Task: estimate the PET-MAD-S 1.6+D3(BJ) (machine-learned potential) result for Cd3Zn3Se5Te (Cm, #8).
Answer: unit cell volume 627.9 Å³ and number of formula units Z 2

Q: What does DFT-r2SCAN give for BaAu4Al4 (P42/nmc)?
A: The cell volume is 367.7 Å³ and the number of formula units Z is 2.

Task: estimate the DFT-PBEsol result for Fe2Co3Ni3 (P4mm).
Answer: volume of the conventional unit cell (Z = 1) 84.71 Å³

Task: estimate the DFT-PBEsol result for Rb2TiTaTe6 (P2/c, #13).
Answer: unit-cell volume (Z = 2) 646.8 Å³ and volume per atom 32.34 Å³

Q: What does DFT-r2SCAN give for Ba2La4S5O3 (Cm, #8)?
A: The conventional cell volume is 767.3 Å³ and the number of atoms in the cell is 28.

Task: estimate the rVV10 result for LiTlO (Pmmn, #59).
Answer: volume of the conventional unit cell (Z = 2) 102.1 Å³

Task: estimate the PET-OMat-S+D3(BJ) (machine-learned potential) result for Ba2LaRuO6 (R-3).
Answer: unit cell volume (hexagonal axes, 30 atoms) 472.7 Å³

Task: estimate the SevenNet-0+D3(BJ) (machine-learned potential) result for Cu2AlGaO4 (P-3m1, #164).
Answer: volume of the unit cell (8 atoms) 84.23 Å³

Q: What does PBE+D3(BJ) give for GaSbTe3 (R3m, #160)?
A: The unit-cell volume (hexagonal axes) is 428.1 Å³ and the number of formula units Z is 3.

Q: What does Stillinger-Weber (force field) give for Zn2Cd2STe3 (C2, #5)?
A: The conventional cell volume is 457.7 Å³ and the number of formula units Z is 2.

Q: What does r²SCAN+rVV10 give for Y5AuSb2 (Pnma, #62)?
A: The unit cell volume is 878.1 Å³ and the number of atoms in the cell is 32.

Q: What does DFT-PBEsol give for half-Heusler TiPtGe?
A: The volume of the unit cell is 207.4 Å³, the number of formula units Z is 4 and the volume per atom is 17.29 Å³.